With PBEsol+D3(BJ), we obtain for SnSe2 (space group P63/mmc) a reflectance at 589 nm of 50.59 %, a refractive index at a wavelength of 589 nm of 2.325, a refractive index at a wavelength of 193 nm of 1.049 and a k at 193 nm of 2.442. Measurements on SnSe2 (P-3m1) find a refractive index of 3.26 (in the basal plane).
With r²SCAN, we obtain for monoclinic BaPtAuBiSb (space group P2_1/m, no. 11) a reflectance at 589 nm of 47.07 %, a refractive index at a wavelength of 589 nm of 2.899, a k at 589 nm of 2.589, a refractive index at a wavelength of 193 nm of 1.417 and a k at 193 nm of 1.933.
Calculations on Hf2CN (space group C2/m) (at 1.5 GPa) with GGA-PBEsol yield a reflectance at 589 nm of 35.08 %, a refractive index at a wavelength of 589 nm of 1.236, a k at 589 nm of 1.617, a refractive index at a wavelength of 193 nm of 2.434 and a k at 193 nm of 2.036.
Calculations on tetragonal ThRhAs (space group P4/nmm, no. 129) with r²SCAN yield a reflectance at 589 nm of 57.71 %, a refractive index at a wavelength of 589 nm of 2.836, a k at 589 nm of 3.480, a refractive index at a wavelength of 193 nm of 1.443 and a k at 193 nm of 2.181.
With MS1, we obtain for CrCo2PdN (space group P4/mmm) a reflectance at 589 nm of 47.73 %, a refractive index at a wavelength of 589 nm of 3.360, a k at 589 nm of 2.589, a refractive index at a wavelength of 193 nm of 1.329 and a k at 193 nm of 1.815.
Calculations on Sr2SiGeO6 (space group P4/mmm) (1 + 1 superlattice) with HSE06+BSE yield a reflectance at 589 nm of 11.63 % and a refractive index at a wavelength of 589 nm of 2.035.
Calculations on tetragonal Co2PdGeSi2 (space group P4/mmm, no. 123) (pressurized to 3 GPa) with r²SCAN yield a reflectance at 589 nm of 52.90 %, a refractive index at a wavelength of 589 nm of 2.526, a k at 589 nm of 3.003, a refractive index at a wavelength of 193 nm of 2.557 and a k at 193 nm of 2.748.